Computed values

According to PET-OMAD-S (machine-learned potential), rhombohedral Cd6Se5Te [R3, #146] has a cell volume V (hexagonal axes, 36 atoms) of 1047 Å³. At the SOGGA level, tetragonal La5TlS4 [I4/m, #87] shows a volume of the unit cell of 518.6 Å³ and a number of formula units Z of 2. At the PBEsol level, beta-tin monosulfide [Cmcm, #63] shows a unit cell volume of 184.4 Å³, a number of formula units Z of 4 and a volume per atom of 23.05 Å³. At the PBE level, trigonal CuZnO2 [P3m1, #156] shows a unit cell volume (4 atoms) of 48.13 Å³.